DFT results

r²SCAN+U run on Ca2Cr3O8 in P-1 finished: hole mass (at 13° from b) = 1.8 m_e, hole mass (at 8° from the normal to the ab plane) = 6.2 m_e, hole mass (at 11° from a) = 8.5 m_e
r²SCAN+rVV10 run on triclinic C₁₀H₁₄B₂Cl₄MnN₂O₄ in P1̄ finished: electrons per atom (filled shells, N 2p) = 2.8, band centre from the valence band top (filled shells, N 2p) = -7.48 eV, electrons per atom (filled shells, H 1s) = 0.5, band centre from the valence band top (filled shells, H 1s) = -7.62 eV, electrons per atom (filled shells, Mn 3d) = 5.2, band centre from the valence band top (filled shells, Mn 3d) = -1.93 eV
r²SCAN run on orthorhombic intermetallic PrPd₂Ga in Pnma finished: unscreened plasma energy of free electrons = 3.03 eV, least unscreened plasma energy over polarisations = 2.76 eV, lowest plasmon = 12.27 eV, plasmonic quality −ε1/ε2 at 633 nm = 0.07, sunlight absorbed by an opaque piece = 43 %, daylight through a 10 nm film = 25 %
r²SCAN+rVV10 run on film of AgTaF₆(102) [P4₂/mcm] on GeO₂(101̄1) [P3₁21] finished: shortest distance across = 1.74 Å
r²SCAN run on monoclinic ordered ZnSiSb₀.₅As₁.₅ in C2 finished: isochoric specific heat at 298 K = 0.339 J/(g K)
r²SCAN+U run on tetragonal strontium europium fluoride (SrEuF₄) in P4/mmm finished: mean spins with what they induce (Eu) = 6.99 μB
r²SCAN run on trigonal intermetallic Sr₆RhAg in P3̄1c finished: electrons per atom (filled shells, Rh 4d) = 9.2, band centre from the Fermi level (filled shells, Rh 4d) = -1.81 eV, electrons per atom (filled shells, Ag 4d) = 9.9, band centre from the Fermi level (filled shells, Ag 4d) = -5.20 eV
HSE06 run on triclinic strontium iron tungsten oxide (Sr₂FeWO₆) in P1̄ finished: calculated band gap = 2.1 eV
r²SCAN+rVV10 run on monoclinic H1 I6 Pa1 in C2/m finished: volume = 40 Å³/atom
HSE06 run on tetragonal ordered Hg₀.₅Zn₀.₅Se in I4̄2d, Nd substituting for Hg (NdHg) (remark: 4f levels left out) finished: transition level above valence band (+1/0) = 1.00 eV, transition level below conduction band (+1/0) = 0.00 eV
WC run on triclinic ordered In₀.₅Al₀.₅S in P1̄ finished: volume = 23 Å³/atom
r²SCAN+rVV10 run on rhombohedral intermetallic Cs₃K₂AuBi₂ in R3̄m finished: field gradient Vzz (K) = 1.28 ×10²¹ V/m², field gradient's asymmetry (K) = 0.00, quadrupole coupling size (K) = 1.87 MHz, highest NQR line (K) = 0.934 MHz, field gradient Vzz (Bi) = 35.7 ×10²¹ V/m², field gradient's asymmetry (Bi) = 0.00